Calculated properties

At the HSE06 hybrid DFT level, the point defect H(i) in chalcopyrite AgInS2 shows a transition level above valence band (+1/0) of 1.51 eV and a transition level below conduction band (+1/0) of 0.02 eV.
At the r2SCAN meta-GGA level, O5Ru2 [C2/m] (T/K = 300) shows a frequency below which heat is carried (50%) of 72 cm-1 and a frequency below which heat is carried (90%) of 200 cm-1.
At the r2SCAN meta-GGA level, Pb3Si2Sn3 [P3m1] (+0.5% equibiaxial strain in (0001)) shows a strain normal to the (0001) plane of -0.307 %.
At the r2SCAN meta-GGA level, Ti3PtN [Pm-3m] shows a nearest neighbours (Ti–N) of 2.04 Å and a nearest neighbours (Ti–Pt) of 2.88 Å.
According to r2SCAN meta-GGA, HgO2Zn [R-3m] has an elastic constant (C11) of 147 GPa, an elastic constant (C12) of 69.6 GPa, an elastic constant (C13) of 82.6 GPa, an elastic constant (C33) of 414 GPa, an elastic constant (C44) of 0.2 GPa and an elastic constant (C14) of 3.1 GPa.
At the r2SCAN meta-GGA level, BaRh2SnSb [P4/nmm] shows an electrons per atom (filled shells, Ba 5p) of 6.0, a band centre from the Fermi level (filled shells, Ba 5p) of -13.29 eV, an electrons per atom (filled shells, Rh 4d) of 8.6, a band centre from the Fermi level (filled shells, Rh 4d) of -2.32 eV, an electrons per atom (filled shells, Sn 5s) of 1.5 and a band centre from the Fermi level (filled shells, Sn 5s) of -7.52 eV.
According to HSE06 hybrid DFT, the point defect Cu(Hf) in amorphous Al2HfO5 (average over sites) (remark: this method missed its lab check; a learned potential made the glass; only 3 of 6 sites gave a value) has a vertical level above valence band (charge -1 to 0) of 0.11 eV and a vertical level below conduction band (charge -1 to 0) of 5.76 eV.
According to r2SCAN meta-GGA, AsCdCl6Cs [P312] has a r2SCAN gap without the coupling of 3.85 eV.
According to r2SCAN meta-GGA, FeGe2La [P-1] has an elastic constant (C45) of -0.2 GPa, an elastic constant (C46) of -2.2 GPa and an elastic constant (C56) of 3.1 GPa.
According to r2SCAN+rVV10 shifted to the HSE06 gap, C8H13Br2NO4 [P21] has a refractive index at long wavelengths of 1.67, an electronic permittivity of 2.80, a refractive index at 589 nm of 1.70, a birefringence at long wavelengths of 0.119, a birefringence at 589 nm of 0.129 and a Abbe number of 45.
At the HSE06+D3 level, IO2Ta [Cmcm] shows a lattice constant a of 3.836 Å, a lattice constant b of 21.38 Å, a lattice constant c of 3.770 Å, a density of 7.302 g/cm³, a mean distance to the nearest neighbour of 2.203 Å and a mean spacing of the layers of 10.69 Å.
At the r2SCAN+SOC level, negative charge carriers (e⁻) in CsHO8P2Zn2 [Cmce] shows a highest power factor over relaxation time (300 K) of 3.0 ×10¹⁰ W/(m K² s), a highest power factor over relaxation time (600 K) of 8.2 ×10¹⁰ W/(m K² s) and a highest power factor over relaxation time (900 K) of 14 ×10¹⁰ W/(m K² s).
According to r2SCAN meta-GGA, Li3S3Sb [Pna21] has a shear modulus of 17.2 GPa, a Young's modulus of 43.1 GPa, a Poisson ratio of 0.25, a density of 2.88 g/cm³, a hydrostatic bulk modulus of 27.7 GPa and a universal anisotropy index of 0.36.
According to HSE06 hybrid DFT, Al2BaO9Sr2Zr [P-3m1] (+1% equibiaxial strain in (0001)) has a density of states within about 0.4 eV of the Fermi level of 0.457 states/eV per atom, an energy relative to the unstrained cell of 2.443 meV/atom and a mean in-plane stress, positive in tension of 3.032 GPa.
At the r2SCAN meta-GGA level, N4TaTi3 [Pm-3m] shows a mean linear thermal expansion (1000 K) of 9.5 ppm/K and a mean linear thermal expansion (1300 K) of 9.7 ppm/K.
At the r2SCAN+rVV10 level, amorphous Hf29.4La4.8O65.9 (remark: a learned potential made the glass; this method failed its lab check; its conductivities tend to be low) shows a Allen-Feldman thermal conductivity (100 K) of 0.420 W/(m K), a Allen-Feldman thermal conductivity (150 K) of 0.573 W/(m K), a Allen-Feldman thermal conductivity (200 K) of 0.689 W/(m K), a Allen-Feldman thermal conductivity (250 K) of 0.773 W/(m K), a Allen-Feldman thermal conductivity (400 K) of 0.908 W/(m K) and a Allen-Feldman thermal conductivity (500 K) of 0.949 W/(m K).
At the r2SCAN meta-GGA level, Ni5Pt7 [C2/m] shows a net moment of 0.57 μB/atom.
At the r2SCAN meta-GGA level, Cu2In2NiPdTi2 [P-4m2] shows a colour CIELAB (L*) of 71, a colour CIELAB (a*) of -2, a colour CIELAB (b*) of 0.00 and a colour CIELAB (C*) of 2.
Experimentally, Ca2MnO4 (K2NiF4 type, I4/mmm) has a density of 4.067 g/cm³ (powder, 298 K, from measured lattice constants, X-ray density). According to r2SCAN+U, Ca2MnO4 [Cmce] has an energy above hull of 0.0 meV/atom and a density of 4.10 g/cm³.
According to r2SCAN meta-GGA, Co3Se4 [P2/m] has a largest atomic moment of 2.08 μB, a magnetisation of 0.00 T, a size of the spin polarisation at Fermi level of 0.00 % and a lead of parallel spins over the best other order of -49.9 meV per magnetic atom.
At the r2SCAN with HSE06 band edges level, the point defect V(Li) in I6Li2O18Pt [P3] (Wyckoff site 1b, x = 1/3, y = 2/3, z = 0.45) (remark: further charges may be stable) shows a unpaired electrons (charge 0) of 1 and a unpaired electrons (charge -1) of 0.00.
According to r2SCAN meta-GGA, CoSiTa4 [I422] has a mean Bader charge (Ta) of 0.68 e, a mean Bader charge (Co) of -1.33 e and a mean Bader charge (Si) of -1.38 e.
According to HSE06 hybrid DFT, the S(N)–Ge(Al) center in AlN has a binding energy (positive if they attract) (Fermi level at the valence band's top) of -0.66 eV, a binding energy (positive if they attract) (Fermi level at mid-gap) of -0.66 eV, a binding energy (positive if they attract) (Fermi level at the conduction band's bottom) of 1.19 eV and a binding energy (positive if they attract) (between neutral defects) of 2.10 eV.
According to r2SCAN+rVV10, Hg2SSe3Zn2 [Pc] has a density of 6.76 g/cm³, an energy above competing phases of 44 meV/atom and a cohesive energy of 2.54 eV/atom.
At the r2SCAN+rVV10 with HSE06 band edges level, Fd-3m LaRh2(110) on F-43m NbRuSb(110) (remark: this method failed a lab check: a barrier's change between two metals on one substrate) shows an electron barrier of 0.48 eV and a hole barrier of 0.51 eV.
According to r2SCAN meta-GGA, H8K2N4Zn [P-1] has a bulk over shear modulus of 2.63, a longitudinal sound speed of 3.63 km/s, a transverse sound speed of 1.82 km/s, a mean sound speed of 2.04 km/s, a Debye temperature of 272 K and a minimum lattice thermal conductivity of 0.81 W/(m K).
At the TASK level, MoO8V2 [Cmm2] (-1.5% uniaxial deformation along [100]) shows a mean electron mass of 1.13 m_e.
At the HSE06 hybrid DFT level, Cm2SeCl4 [C2/c] shows a computed least direct gap of 4.24 eV and a computed band gap with spin-orbit coupling of 3.83 eV.
At the HSE06 hybrid DFT level, the Au2Cu3InSn6 (10-10) surface [P-3m1] (thickness t = 7.4 Å) shows a work function of 4.46 eV.
According to r2SCAN meta-GGA, Ni2AlSi [P63/mmc] has a mean Bader basin volume (Ni) of 14.7 Å³, a mean Bader basin volume (Al) of 5.7 Å³ and a mean Bader basin volume (Si) of 12.8 Å³.
At the r2SCAN+rVV10 level, CaF10Te2 [C2/c] shows a nearest neighbours (Te–F) of 1.92 Å and a nearest neighbours (Ca–F) of 2.28 Å.
According to r2SCAN meta-GGA, Ga3MnNi4 [R-3m] has a permittivity at 633 nm (ε1) of -0.83 and a permittivity at 633 nm (ε2) of 12.